DFT results

Compound  Symmetry  Method  Result
AsInNa2Te4  P2/m, #10  PBEsol  unit cell volume (8 atoms) 229.7 Å³; volume per atom 28.72 Å³
FeNb2  I4/mmm, #139  r²SCAN  unit cell volume (6 atoms) 96.12 Å³
CuGa2Ti  Cmcm, #63  HSE06  unit cell volume (16 atoms) 237.7 Å³; volume per atom 14.86 Å³
AuAlTe2  I-42d  HSE06  unit cell volume 479.4 Å³; number of formula units Z 4
ClF3O  P21/c, #14  r2SCAN+rVV10  unit cell volume (20 atoms) 276.4 Å³
Ge4PbSiTa2  P-42m, #111  PET-OMat-S (machine-learned potential)  unit cell volume 214.0 Å³; number of atoms in the cell 8
GeMn  P6/mmm, #191  LDA  unit cell volume 84.25 Å³; number of atoms in the cell 6
CrFO4S  I-4, #82  r²SCAN  unit cell volume (Z = 2) 145.9 Å³; volume per atom 10.42 Å³